DFT results

Sr2MnTiO6 (Pm-3m); r²SCAN+U; magnetisation μ_0M: 0.15 T
YNi₃Ge₂ (C2/m); r²SCAN; magnetisation μ_0M: 0.046 T; spin polarization at E_F: 1 %
Gd₃Co₃Ga (Cmcm); r²SCAN; magnetisation μ_0M: 1.59 T; spin polarization at E_F: 8 %
Mn3NiPd12 (P4/mmm); r²SCAN; magnetisation μ_0M: 0.85 T; spin polarization at E_F: -56 %
Sc₂Co₂Cu (P4/mbm); r²SCAN; magnetisation μ_0M: 0.23 T; spin polarization at E_F: -30 %
Li₅ThO₅ (C2/m); r²SCAN; magnetisation μ_0M: 0.088 T; spin polarization at E_F: -98 %
Ra₂US₄ (Pbam); r²SCAN+rVV10; magnetisation μ_0M: 0.11 T
Ti₄MnRu₃ (P4/mmm); r²SCAN; magnetisation μ_0M: 0.11 T; spin polarization at E_F: -24 %
Cs5PtAs2 (P63/mmc); r²SCAN+rVV10; magnetisation μ_0M: 0.036 T; spin polarization at E_F: -96 %
CeCoOs (Imma); r²SCAN; magnetisation μ_0M: 0.18 T; spin polarization at E_F: -34 %
La₂GaSn (Amm2); r²SCAN; magnetisation μ_0M: 0.098 T; spin polarization at E_F: 27 %
MnUF₆·3H₂O (C2/c); r²SCAN+U; magnetisation μ_0M: 0.47 T
Ba₃Nb₂MoO₉ (P3̄m1); r²SCAN+U; magnetisation μ_0M: 0.11 T; spin polarization at E_F: -100 %
TlSr₄Al₂O₉ (I4/mmm); r²SCAN; magnetisation μ_0M: 0.025 T; spin polarization at E_F: -55 %
RbLiRhF6 (P312); r²SCAN; magnetisation μ_0M: 0.080 T
NiPt4Cu (P4/mmm); r²SCAN; magnetisation μ_0M: 0.27 T; spin polarization at E_F: -23 %
Ag2Cu3F8 (C2/m); r²SCAN; magnetisation μ_0M: 0.20 T
Rb₄EuBr₆ (R3̄c); r²SCAN+rVV10; magnetisation μ_0M: 0.20 T
NiPt₂Cu (P4/mmm); r²SCAN; magnetisation μ_0M: 0.30 T; spin polarization at E_F: -37 %
TiNi₁₄Si (P4/mmm); r²SCAN; magnetisation μ_0M: 0.46 T; spin polarization at E_F: -72 %
Y₂Ru₃Ge (R3̄m); r²SCAN; magnetisation μ_0M: 0.22 T; spin polarization at E_F: -3 %
Sr(BF₄)₃ (P6₃/m); r²SCAN; magnetisation μ_0M: 0.053 T; spin polarization at E_F: -100 %
Na₂Cu(SeO₄)₂ (P1̄); r²SCAN; magnetisation μ_0M: 0.063 T
NiAl₇W₁₂O₄₈ (P1); r²SCAN (remark: the magnetic order is undecided); magnetisation μ_0M: 0.03 T; min(E_non-FM) − E_FM: 0.0 meV per magnetic atom